Computed values

Calculations on KSe (space group Immm, orthorhombic) with BEEF-vdW yield a volume of the conventional unit cell (8 atoms) of 315.1 Å³.

Calculations on Ti₂Zn (space group P-62m, hexagonal) with PET-OMat-S (machine-learned potential) yield a unit cell volume (Z = 2) of 97.83 Å³ and a volume per atom of 16.31 Å³.

Calculations on Cr3FeCo4 (space group P21/m) with DFT (PBEsol) yield a volume of the conventional unit cell of 163.9 Å³ and a number of formula units Z of 2.

With r2SCAN meta-GGA, we obtain for CaSmHf₃N₅ (space group R3m, rhombohedral) a volume of the unit cell (hexagonal axes, 60 atoms) of 775.8 Å³ and a volume per atom of 12.93 Å³.

Calculations on Ta₂Nb₅WC₂N₆ (space group I4mm, tetragonal) with PET-OMAD-S (machine-learned potential) yield a volume of the unit cell of 337.7 Å³, a number of formula units Z of 2 and a volume per atom of 10.55 Å³.

Calculations on Pu4SeS3 (space group Pm-3m) with SevenNet-l3i5 (machine-learned potential) yield a cell volume of 182.7 Å³, a number of atoms in the cell of 8 and a volume per atom of 22.84 Å³.

Calculations on Ta₆AgPd₃ (space group Amm2, orthorhombic) with DFT (PBEsol) yield a unit cell volume (20 atoms) of 331.3 Å³ and a volume per atom of 16.56 Å³.

Calculations on TiIrO₄ (space group Cmmm, orthorhombic) with MACE-MPA-0 (machine-learned potential) yield a cell volume of 133.1 Å³, a number of formula units Z of 2 and a volume per atom of 11.09 Å³.

Calculations on TbCrB2 (space group Imma) with DFT (PBE) yield a unit cell volume (16 atoms) of 215.0 Å³.

With MACE-MPA-0 (machine-learned potential), we obtain for CaZrO₃ (space group Pnma, orthorhombic) a volume of the unit cell (Z = 4) of 267.2 Å³.

Calculations on MoTa₂NbC₄ (space group P4/mmm, tetragonal) with DFT (PBEsol) yield a volume of the unit cell of 86.14 Å³, a number of formula units Z of 1 and a volume per atom of 10.77 Å³.

With MACE-MPA-0 (machine-learned potential), we obtain for Mg₂HgZnS₄ (space group I-42m, tetragonal) a unit cell volume of 372.3 Å³ and a number of formula units Z of 2.

With PET-OMat-S (machine-learned potential), we obtain for pyrochlore Sc2Si2O7 (space group Fd-3m) a cell volume of 823.6 Å³ and a number of atoms in the cell of 88.

Calculations on chalcopyrite ZnSiAs₂ with r2SCANh yield a unit cell volume (16 atoms) of 341.9 Å³.

Calculations on TiCuAl (space group P3m1, trigonal) with DFT (PBEsol) yield a unit-cell volume of 43.24 Å³, a number of atoms in the cell of 3 and a volume per atom of 14.41 Å³.

With rev-vdW-DF2, we obtain for Sn₂CGe (space group P3m1, trigonal) a unit-cell volume of 167.7 Å³ and a number of formula units Z of 2.

Calculations on TiTa₂Nb₃Ge₃ (space group R3, rhombohedral) with r2SCAN meta-GGA yield a volume of the unit cell (hexagonal axes) of 488.2 Å³ and a number of formula units Z of 3.

With r2SCAN+U, we obtain for Ni₂Co₃Te₃O₁₆ (space group Cm, monoclinic) a conventional cell volume (Z = 2) of 545.8 Å³.

With HSE06 hybrid DFT, we obtain for Na3ZnO(PO4) (space group Pna21) a cell volume V (40 atoms) of 528.0 Å³ and a volume per atom of 13.20 Å³.

Calculations on TiPtNi₂Si₄ (space group Pm, monoclinic) with MACE-MPA-0 (machine-learned potential) (remark: doubtful: it relaxed to a cell whose proportions differ from the given one's by over 8%) yield a unit cell volume of 110.2 Å³ and a number of atoms in the cell of 8.

With r2SCAN meta-GGA, we obtain for FeBe₂Al₄ (space group Cmcm, orthorhombic) a cell volume of 360.1 Å³, a number of formula units Z of 4 and a volume per atom of 12.86 Å³.

With r2SCANh, we obtain for LiRhS₂ (space group P-3m1, trigonal) a volume of the conventional unit cell of 62.60 Å³ and a number of atoms in the cell of 4.

Calculations on CaCdSn2O6 (space group R3) with SevenNet-0 (machine-learned potential) yield a conventional cell volume (hexagonal axes, 30 atoms) of 412.1 Å³.

With r2SCAN meta-GGA, we obtain for Zr₅Sn₃ (space group P6₃/mcm, hexagonal) a unit cell volume of 364.5 Å³, a number of atoms in the cell of 16 and a volume per atom of 22.78 Å³.